With PET-OMat-S (machine-learned potential), we obtain for TaCu2Al (P4/mmm, tetragonal) a volume of the conventional unit cell of 56.06 Å³ and a number of formula units Z of 1.
With r²SCAN, we obtain for LiMgOF (P4/nmm, tetragonal) a volume of the conventional unit cell (16 atoms) of 140.2 Å³.
With vdW-DF-C09, we obtain for Na4CuPdF8 (P-1, triclinic) a volume of the conventional unit cell (Z = 1) of 177.1 Å³.
With r²SCAN, we obtain for TiVBe4 (F-43m) a volume of the conventional unit cell (Z = 4) of 251.3 Å³ and a volume per atom of 10.47 Å³.
Calculations on Ti3Co4Ge4 (Immm, orthorhombic) with GGA-PBEsol yield a volume of the conventional unit cell of 292.7 Å³ and a number of atoms in the cell of 22.
Calculations on Co2FeNi (Pmm2) with r²SCAN (remark: doubtful: this method may have relaxed the cell to another structure than the given one) yield a volume of the conventional unit cell (4 atoms) of 44.42 Å³.
With PET-OMat-S (machine-learned potential), we obtain for Mg2Y3Ag (P4/mmm, tetragonal) a volume of the conventional unit cell (Z = 1) of 157.2 Å³ and a volume per atom of 26.20 Å³.
Calculations on Pb2SnSe3 (P-3m1, trigonal) with r²SCAN yield a volume of the conventional unit cell of 172.7 Å³, a number of atoms in the cell of 6 and a volume per atom of 28.78 Å³.
With r²SCAN, we obtain for Pd3Sn (Pmmn, orthorhombic) a volume of the conventional unit cell of 128.0 Å³ and a number of atoms in the cell of 8.
Calculations on β-quartz germanium dioxide with GGA-PBE yield a volume of the conventional unit cell (9 atoms) of 151.5 Å³.
With rev-vdW-DF2, we obtain for MoPt4Se10 (C2/m) a volume of the conventional unit cell of 630.2 Å³ and a number of formula units Z of 2.
Calculations on PtAl2O4H (R-3m, rhombohedral) with GGA-PBE yield a volume of the conventional unit cell (hexagonal axes) of 222.5 Å³, a number of formula units Z of 3 and a volume per atom of 9.270 Å³.
Calculations on alpha-quartz silica (P3121, trigonal) with GGA-PBEsol yield a volume of the conventional unit cell of 116.1 Å³ and a number of atoms in the cell of 9.
Calculations on CoNi4AlSi4 (Cmmm, orthorhombic) with MACE-MPA-0 (machine-learned potential) yield a volume of the conventional unit cell (20 atoms) of 223.2 Å³.
With r²SCAN, we obtain for LuIn (P4/mmm) a volume of the conventional unit cell (Z = 1) of 49.06 Å³.
With r2SCAN+rVV10, we obtain for Na2LiNpBr6 (R3) a volume of the conventional unit cell (hexagonal axes) of 882.6 Å³ and a number of formula units Z of 3.
Calculations on CuAgSb2S4 (Pmn21) with r²SCAN yield a volume of the conventional unit cell of 357.7 Å³ and a number of formula units Z of 2.
Calculations on Mn2CoNiP2 (Pmn21, orthorhombic) with MACE-MPA-0 (machine-learned potential) yield a volume of the conventional unit cell (12 atoms) of 135.9 Å³.
Calculations on Mo2SSe3 (Pmn21, orthorhombic) with rev-vdW-DF2 yield a volume of the conventional unit cell of 238.5 Å³ and a number of atoms in the cell of 12.
Calculations on HfAuAg (P4/nmm, tetragonal) with GGA-PBEsol yield a volume of the conventional unit cell of 109.0 Å³ and a number of formula units Z of 2.
With r²SCAN, we obtain for Sc8RuPd5Cu2 (P4/nmm, tetragonal) a volume of the conventional unit cell (32 atoms) of 561.3 Å³.
Calculations on LuGa3O6 (Cm, monoclinic) with MACE-MPA-0+D3(BJ) (machine-learned potential) yield a volume of the conventional unit cell (20 atoms) of 235.9 Å³ and a volume per atom of 11.79 Å³.
Calculations on Y2Be9Al8 (R-3m, rhombohedral) with r²SCAN yield a volume of the conventional unit cell (hexagonal axes) of 770.1 Å³ and a number of formula units Z of 3.
With r²SCAN, we obtain for AgInSnS4 (Imma) a volume of the conventional unit cell (Z = 4) of 634.2 Å³.